Computed values

r²SCAN+rVV10 predicts that orthorhombic BiSeCl [Pnma] has a unit-cell volume of 327.1 Å³, a number of atoms in the cell of 12 and a volume per atom of 27.26 Å³.

DFT-PBE predicts that orthorhombic CaBiI [Fmmm] has a unit cell volume (Z = 8) of 831.7 Å³ and a volume per atom of 34.65 Å³.

r²SCAN+rVV10 gives tetragonal CsRh2As2 [I4/mmm] a unit cell volume of 234.5 Å³, a number of atoms in the cell of 10 and a volume per atom of 23.45 Å³.

r²SCAN+D3(BJ) gives K [Im-3m] a unit-cell volume (2 atoms) of 148.3 Å³ and a volume per atom of 74.14 Å³.

DFT-r2SCAN predicts that orthorhombic Ca2Al3 [Fdd2] has a unit cell volume (40 atoms) of 978.5 Å³ and a volume per atom of 24.46 Å³.

PET-OMat-S (machine-learned potential) predicts that normal spinel Mg2TiO4 has a volume of the unit cell of 607.5 Å³, a number of atoms in the cell of 56 and a volume per atom of 10.85 Å³.

DFT-PBEsol gives rhombohedral Ru [R-3m] a unit cell volume (hexagonal axes) of 120.2 Å³ and a number of atoms in the cell of 9.

DFT-r2SCAN predicts that tetragonal Ba2Ag4Ga3Al [P-4m2] has a cell volume V of 234.9 Å³, a number of formula units Z of 1 and a volume per atom of 23.49 Å³.

DFT-r2SCAN predicts that NiCo2Cu2Al [Imm2] has a unit cell volume (Z = 2) of 138.7 Å³.

MS2 predicts that Cd2SeS [P63mc] has a unit cell volume of 216.1 Å³ and a number of atoms in the cell of 8.

PBE+D3 predicts that Na2AuAs [Cmcm] has a unit-cell volume (Z = 4) of 358.2 Å³ and a volume per atom of 22.39 Å³.

MACE-MPA-0 (machine-learned potential) gives monoclinic TiVO4 [Pc] a unit-cell volume of 127.2 Å³, a number of formula units Z of 2 and a volume per atom of 10.60 Å³.

DFT (LDA) gives trigonal Al2NP [P3m1] a unit cell volume of 58.78 Å³ and a number of atoms in the cell of 4.

DFT-PBEsol predicts that CoNiAl3 [Imm2] has a unit cell volume of 129.4 Å³ and a number of formula units Z of 2.

DFT-PBEsol predicts that orthorhombic KLaHf2O6 [Amm2] has a cell volume of 272.6 Å³ and a number of atoms in the cell of 20.

DFT-r2SCAN gives rhombohedral GdNi3 [R-3m] a conventional cell volume (hexagonal axes, Z = 9) of 513.4 Å³.

DFT-r2SCAN predicts that Cs3RbPd2H8 [P-4] has a conventional cell volume of 331.5 Å³, a number of atoms in the cell of 14 and a volume per atom of 23.68 Å³.

OFR2 predicts that tetragonal CsRbNa2Se2 [P4mm] has a volume of the conventional unit cell of 187.3 Å³, a number of atoms in the cell of 6 and a volume per atom of 31.22 Å³.

DFT-r2SCAN predicts that orthorhombic SrGa2O4 [Pnma] has a unit cell volume (Z = 4) of 308.6 Å³ and a volume per atom of 11.02 Å³.

DFT-PBEsol gives Y2Mn3OsSi4 [P-4m2] a conventional cell volume (Z = 1) of 155.1 Å³.

DFT-r2SCAN predicts that cubic CuBC4N4 [P-43m] has a volume of the unit cell (10 atoms) of 156.2 Å³ and a volume per atom of 15.62 Å³.

DFT-r2SCAN predicts that monoclinic LaRh [P2_1/m] has a conventional cell volume of 94.45 Å³, a number of atoms in the cell of 4 and a volume per atom of 23.61 Å³.

DFT-r2SCAN gives monoclinic CoMoSe4 [P2/c] a volume of the unit cell (12 atoms) of 223.1 Å³ and a volume per atom of 18.59 Å³.

MS2 predicts that W2Cu3Zn [P4/mmm] has a volume of the conventional unit cell of 77.67 Å³ and a number of formula units Z of 1.